At the r²SCAN level, La$_{3}$Mg$_{3}$Pt$_{2}$Au (P$\bar{6}$2m) shows a mean Bader basin volume (La) of 23.6 Å³, a mean Bader basin volume (Mg) of 8.7 Å³, a mean Bader basin volume (Pt) of 37.3 Å³ and a mean Bader basin volume (Au) of 44.9 Å³. According to r²SCAN, Ta$_{5}$Cr$_{4}$Ru (P4/mmm) has a mean Bader basin volume (Ta) of 15.6 Å³, a mean Bader basin volume (Cr) of 13.3 Å³ and a mean Bader basin volume (Ru) of 18.3 Å³. According to r²SCAN, Y$_{2}$Mo$_{4}$Al$_{3}$C$_{3}$ i-MAX phase has a mean Bader basin volume (Y) of 14.4 Å³, a mean Bader basin volume (Mo) of 16.3 Å³, a mean Bader basin volume (Al) of 17.8 Å³ and a mean Bader basin volume (C) of 11.0 Å³. According to r²SCAN, Ca$_{2}$Ni$_{6}$SiB (R$\bar{3}$m) has a mean Bader basin volume (Ca) of 13.0 Å³, a mean Bader basin volume (Ni) of 14.9 Å³, a mean Bader basin volume (Si) of 15.9 Å³ and a mean Bader basin volume (B) of 8.6 Å³.